At the r2SCAN shifted to the HSE06 gap level, Na2OsF6 (P-31m) shows a computed onset above band gap of 1.56 eV, an onset of direct absorption at 10 per μm of 6.85 eV, a direct absorption at 589 nm of 0.00 per μm and an efficiency of an ideal solar cell 0.5 μm thick by direct absorption of 1.4 %.